Calculated properties

Compound & Symmetry & Theory & Shear modulus (Hill average) [GPa] & Young's modulus (Hill average) [GPa] & Elastic constant C11 [GPa] & Elastic constant C12 [GPa] & Elastic constant C13 [GPa] & Elastic constant C33 [GPa] \\
\hline
ordered Hg$_{0.25}$Cd$_{0.75}$S$_{0.5}$Te$_{0.5}$ & #156 & SG4 & 13.24 & 36.35 & 66.39 & 40.32 & 34.68 & 77.61 \\